{"compound": "cinnabar (HgS)", "space_group": "P3₂21, no. 154", "system": "uniaxial strain ∥ [0001]: +1.5%, transverse dimensions constant", "method": "r2SCAN+D3(BJ)", "mean NN distance [Å]": 2.386, "shortest Hg nearest-neighbour distance [Å]": 2.386, "maximum first-shell bond length around mercury [Å]": 2.386}
{"compound": "ZnO(101̄0) covered by Na₃AgO₂(112)", "method": "r2SCAN+rVV10 with HSE06 band edges", "valence band step from ZnO to Na₃AgO₂ [eV]": 1.83, "conduction band step from ZnO to Na₃AgO₂ [eV]": 1.60}
{"compound": "tetragonal Ba₃Sr₂Sc₄WO₁₃", "space_group": "P4/mmm, no. 123", "method": "r²SCAN", "theoretical electronic band gap [eV]": 0.0}
{"compound": "monoclinic NiMoO₃", "space_group": "Pm, no. 6", "method": "r2SCAN+U", "density [g cm⁻³]": 6.31, "E_hull (compound itself excluded from the hull) [meV/atom]": 39, "density of states at the Fermi energy [per eV per atom]": 0.06}